Calculated properties

PbFr₂Cl₄ in I4/mmm by PET-MAD-S 1.6 (machine-learned potential) => VRH shear modulus G 10.25 GPa, Hill Young's modulus EH 26.23 GPa, stiffness matrix element C11 50.48 GPa, stiffness matrix element C12 4.45 GPa, stiffness matrix element C13 8.36 GPa, stiffness matrix element C33 35.87 GPa
WMnCaO₆ in P312 by DFT (PBEsol) => VRH shear modulus G 53.21 GPa, Hill Young's modulus EH 138.1 GPa, stiffness matrix element C11 251.8 GPa, stiffness matrix element C12 112.7 GPa, stiffness matrix element C13 67.98 GPa, stiffness matrix element C33 119.6 GPa